Calculated properties

Ti3Nb2B6 in Cmmm by DFT-r2SCAN => average Ti Bader charge 1.45 e, average Nb Bader charge 0.93 e, average B Bader charge -1.03 e
V5Al in Cmmm by DFT-r2SCAN => second-order elastic constant C44 78.4 GPa, second-order elastic constant C55 101 GPa, second-order elastic constant C66 65.4 GPa
Hf2Zr6Co3Au in C222 by DFT-r2SCAN => gold 5d occupation number per atom 9.4, band center ε_5d − EF of occupied Au states -5.96 eV
CuInZrS3 in Cmcm by HSE06 + SOC => relaxation-time-normalized electrical conductivity of the undoped crystal at 600 K 0.00015 ×10¹⁸ per Ω m s, relaxation-time-normalized electrical conductivity of the undoped crystal at 900 K 0.011 ×10¹⁸ per Ω m s
Li2ReO3 in R-3c by DFT-r2SCAN => G-modulus 111 GPa, Young's modulus 275 GPa, Poisson's coefficient ν 0.23, volumetric mass density 7.83 g/cc, bulk modulus B 172 GPa, universal anisotropy index A^U 0.39
R-3 CaSnO3(01-12) deposited on P6322 CaTa4O11(10-12) by r2SCAN+rVV10 => minimum interfacial distance 1.86 Å
Ge3N4 in I-43d by DFT-r2SCAN => ΔE_hull 58 meV atom⁻¹, E_coh 4.50 eV atom⁻¹, volumetric mass density 5.77 g/cc [expt.: Ge3N4 (phase not stated): density = 5.25 g/cm³ (300 K)]
BaPdSb in P-6m2 by r2SCAN+rVV10 => Pd quadrupolar coupling constant CQ (absolute value) 92.7 MHz, highest Pd NQR frequency 27.8 MHz, electric field gradient Vzz at Sb -15.2 ×10²¹ V/m², asymmetry parameter η of the Sb EFG tensor 0.00, Sb quadrupolar coupling constant CQ (absolute value) 199 MHz, highest Sb NQR frequency 59.8 MHz
Ti3Ir3Al2 in R3m by DFT-r2SCAN => ΔHf -0.96 eV atom⁻¹
LiAg2NbSe4 in P-42m by DFT-PBEsol => cell length a 6.010 Å, unit cell dimension c 6.296 Å, volumetric mass density 4.611 g/cc, average distance from each atom to its closest neighbor 2.499 Å
Bi2CoMnO6 in C2/c by r2SCAN+U shifted to the HSE06 gap => calculated excess of the optical onset over the energy gap 0.56 eV, absorption threshold for vertical transitions at α = 10 μm⁻¹ 2.94 eV, direct contribution to the absorption coefficient at 589 nm 0.00 per μm, ideal solar cell efficiency η (thickness L = 0.5 μm, direct absorption) 9.3 %
Mg2HgSe3 in Cc by r2SCAN+rVV10 shifted to the HSE06 gap => calculated excess of the optical onset over the energy gap 0.05 eV, absorption threshold for vertical transitions at α = 10 μm⁻¹ 3.08 eV, direct contribution to the absorption coefficient at 589 nm 0.00 per μm, ideal solar cell efficiency η (thickness L = 0.5 μm, direct absorption) 17.2 %
La2InCd in P4/mmm by DFT-HSE06 => atomic volume 31.0 Å3/atom
Fr3HCl2 in P-3m1 by rMS-RPBEl => atomic volume 47.7 Å3/atom
Ta1.5Zr1.5AlC2 in P63/mmc, disordered solid solution by DFT-r2SCAN => mean Ta–C NN distance 2.22 Å, mean Zr–C NN distance 2.30 Å
P-6m2 LiPd(10-11) deposited on P-3m1 Rb2PtC2(10-10) by r2SCAN+rVV10 (remark: this method failed a lab check: work of separation) => ideal work of separation (W_sep) 0.657 J/m²
ZrSn2Se6 in P-31m by r2SCAN+D3(BJ) => ΔHf -0.75 eV atom⁻¹
vacancy-ordered double perovskite Cs2RuBr6 by r2SCAN+rVV10 => ΔE_hull 0.0 meV atom⁻¹, E_coh 3.12 eV atom⁻¹, volumetric mass density 4.76 g/cc
La5Rh4Si10 in P4/mbm by DFT-r2SCAN => silicon 3p occupation number per atom 2.7, band center ε_3p − EF of occupied Si states -2.83 eV
BaSr2Bi2 in P-3m1 by r2SCAN + SOC (remark: The undoped crystal's own electrons and holes change the coefficient by 10 μV/K or more up to 10¹⁸ per cm³ at 900 K, and the second set's often at heavier doping and lower temperature too. Those values hang on the gap, and on giving electrons and holes the same relaxation time. r2SCAN usually makes a gap too narrow. HSE06 gives these bands a gap of 1.01 eV) => intrinsic Seebeck coefficient at 600 K -262 μV/K, intrinsic Seebeck coefficient at 900 K -302 μV/K
CaRhP in I41md by DFT-r2SCAN => bulk modulus B0 108 GPa
Fe2Pt5 in C2/c by DFT-r2SCAN => ΔHf -0.24 eV atom⁻¹
Li3La3Bi4 in I-43d by DFT-HSE06 => calculated VBM–CBM gap 0.57 eV
CoAlTeO6 in C2/c by DFT-HSE06 => largest magnitude of the magnetisation integrated over one Co-centred atomic sphere 3.18 μ_B
HfNi2Si2 on β-Ga2O3(100) by r2SCAN with HSE06 band edges (remark: this method failed its lab check) => n-type SBH 0.10 eV, p-type SBH 4.08 eV
ScAg2Ga in F-43m by DFT-r2SCAN => average Sc Bader charge 1.51 e, average Ag Bader charge -0.51 e, average Ga Bader charge -0.49 e
Li3RhO4 in Cmmm, +2% biaxial strain in the (010) plane, other dimensions held by PBEsol+DMFT => largest long-lived d-shell local moment in the paramagnetic state 1.176 μ_B, maximum instantaneous local moment of a d shell 1.741 μ_B
Pb3TiO5 in P1 by DFT-r2SCAN => G-modulus 13 GPa, Young's modulus 33 GPa
Rb6MgS4 in P63mc by r2SCAN+rVV10 => vibrational free energy at 50 K 23 meV atom⁻¹, vibrational free energy at 100 K 16 meV atom⁻¹, vibrational free energy at 200 K -11 meV atom⁻¹, vibrational free energy at 298 K -49 meV atom⁻¹, vibrational free energy at 600 K -210 meV atom⁻¹, vibrational free energy at 1000 K -484 meV atom⁻¹
Zr2NiP in Amm2 by DFT-r2SCAN => average Zr Bader charge 1.43 e, average Ni Bader charge -1.19 e, average P Bader charge -1.67 e
MgZnNiTi3O9 in P3 by r2SCAN+U => electron effective mass m* 9.30 m_0
glassy In–Ga–Zn–O (14.3 at.% In, 14.3 at.% Ga, 14.3 at.% Zn and 57.1 at.% O), Se$_{Ga}$ defect, site-averaged by DFT-HSE06 (remark: this method failed its lab check; a learned potential made the glass; often metastable) => (+/0) thermodynamic transition level above the valence band edge 3.38 eV, (+/0) thermodynamic transition level below the conduction band edge -0.69 eV